We ran r2SCAN+rVV10 on BiSn₂In in P4/mmm and found that its ε2^inter(0.5 eV) is 112, its ε2^inter(0.75 eV) is 57, its ε2^inter(1 eV) is 42, its ε2^inter(1.25 eV) is 33, its ε2^inter(1.5 eV) is 27 and its ε2^inter(2 eV) is 19.
We ran r2SCAN on a neutral rubidium-site vacancy (VRb) in CdRb₂O₂ in Pbcn (at the Rb-rich extreme) and found that its formation energy is 2.65 eV.
When Ta₄BC in P2/m is calculated with r2SCAN, the mean Ta Bader volume is 15.5 Å³, the mean B Bader volume is 11.6 Å³ and the mean C Bader volume is 11.3 Å³.
We ran r2SCAN+U on TiCrYO₅ in Pbam and found that its ΔE to next VB (same spin) is 0.00 eV.
We ran r2SCAN on GaInAg in F-43m and found that its L* value is 93, its CIE 1976 a* coordinate is 0.00, its colour coordinate b* is -1 and its chroma in the CIE L*a*b* colour space is 1.
When Ga₄Co₅Ge in P4/mmm is calculated with r2SCAN, the main component Vzz of the EFG tensor at Ge is -2.62 ×10²¹ V/m², the quadrupole asymmetry parameter for germanium is 0.00, the modulus of the germanium nuclear quadrupole coupling e²Qq/h is 12.4 MHz and the maximum germanium nuclear quadrupole resonance (NQR) frequency is 2.07 MHz.
When distorted perovskite strontium hafnium sulfide is calculated with HSE06, the ion-clamped dielectric constant is 6.80, the index of refraction is 2.61, the optical birefringence is 0.059, the sub-bandgap reflectance is 0.199 and the αel is 18.3 Å³ per formula unit.
When MgHf₂Si₂ in Immm is calculated with r2SCAN, the atomic volume is 17.4 A^3/atom.
When RuBa₂O₂Se₂ in C2/m is calculated with r2SCAN, the formation energy per atom is -1.90 eV atom⁻¹.
We ran r2SCAN on pyrite-type zinc disulfide and found that its DOS effective mass md* of the conduction band is 2.3 mₑ, its electron effective density of states (Nc) at 300 K is 8.6e+19 cm^-3, its gap to the next-higher conduction band is 0.38 eV, its valence-band hole effective mass is 0.52 mₑ, its hole DOS mass mdh is 1.6 mₑ and its effective valence band density of states (300 K) is 5.2e+19 cm^-3.
We ran r2SCAN+U+rVV10 on TiNaRb₂Cl₆ in C2/m and found that its b-axis hole mass mh,b is 43 mₑ.
When Cr₃W in Fm-3m is calculated with r2SCAN, the 5d orbital population per W atom (occupied states) is 5.0, the barycentre of the filled part of the W 5d band referenced to the Fermi energy is -2.79 eV, the 3d orbital population per Cr atom (occupied states) is 5.0 and the barycentre of the filled part of the Cr 3d band referenced to the Fermi energy is -2.43 eV.